Calculations on K2Hf2O5 (Pnna, No. 52) with r²SCAN for the defects, against the other code's G0W0 band edges yield an n-type doping limit below the G0W0 CBM of 1.88 eV.